First-principles data

Task: estimate the DFT (PBEsol) result for LaGe2 [P6/mmm, no. 191].
Answer: unit-cell volume (Z = 1) 69.63 Å³

Q: What does r2SCAN+U give for Mg2Ni5O4F6 [R-3m, no. 166]?
A: The unit cell volume (hexagonal axes, Z = 3) is 543.7 Å³.